Calculated properties

| Compound | Space group | System | Method | Remark | Highest zone-center phonon [cm⁻¹] |
|---|---|---|---|---|---|
| Ca2MgS3 | P-3m1 | - | r²SCAN | without LO-TO splitting | 348 |
| CsCl-type IrGa | Pm-3m | - | r²SCAN | without LO-TO splitting | 176 |
| O2Po | Fm-3m | - | r²SCAN | without LO-TO splitting | 465 |
| BaS3Sr2 | P-3m1 | - | r²SCAN+rVV10 | without LO-TO splitting | 262 |
| K3O8SnTl3 | R-3m | - | r²SCAN | without LO-TO splitting | 530 |
| Pt3Se4Te2 | P3m1 | +1.6% [11-20] uniaxial strain, lateral dimensions fixed | r²SCAN+D3(BJ) | without LO-TO splitting | 216 |
| S7SeSn3Zr | P3m1 | +3.38% [11-20]/[1-100] shear strain | HSE06+D3(BJ) | without LO-TO splitting | 373 |
| Br6CdPb2 | P-3 | - | r²SCAN+rVV10 | without LO-TO splitting | 142 |
| Ca3GaO | Pm-3m | - | PET-OMAD-S (machine-learned potential) | without LO-TO splitting | 289 |
| AlMo2O8Tl | P-3m1 | - | r²SCAN | has imaginary modes; without LO-TO splitting | 1013 |
| YGaS3 | Ama2 | - | r²SCAN+rVV10 | without LO-TO splitting | 387 |
| PtSe6SnTi | P3m1 | +3.6% biaxial strain in (0001), no Poisson relaxation | r²SCAN+D3(BJ) | without LO-TO splitting | 254 |